First-principles data

## rock salt manganese monoxide (110) (space group Fm$\bar{3}$m), slab thickness = 7.9 Å
PBE results
remark: not the ground state
mean density of states in a window of roughly ±0.2 eV centred on E$_{F}$: 0.471 states/eV per atom
spin polarization ratio near the Fermi energy: 25.67 %
largest local spin magnetic moment μ$_{spin}$: 4.355 μB

## MoWS$_{4}$ (space group P$\bar{6}$m2), (0001) biaxial strain, ε = +0.75%
PET-OMat-S+D3(BJ) (machine-learned potential) results
lowest ω$_{opt}$(Γ) (< 0 if imaginary): 25.66 cm-1

## SrLaAl6 (space group Amm2)
r²SCAN results
heat of formation: -0.36 eV per atom

## Ba2AsI (space group R-3m)
r²SCAN+rVV10, averaged at 300 K results
⟨m$_{h}$*⟩: 3.90 mₑ

## CaHAsO$_{4}$ (space group P1)
r²SCAN results
mean atomic volume: 12.1 Å³/atom

## corundum-type In2O3 (space group R-3c), +4.5% shear strain between [1-100] and [0001]
r²SCAN+D3(BJ) results
total (electronic + ionic) dielectric constant: 12.0

## potassium hexafluoroantimonate(V) (space group R$\bar{3}$m)
r²SCAN0 results
mean atomic volume: 15.2 Å³/atom

## Be$_{2}$RuV (space group Fm$\bar{3}$m)
r²SCAN results
net magnetization: 0.00 μ_B/atom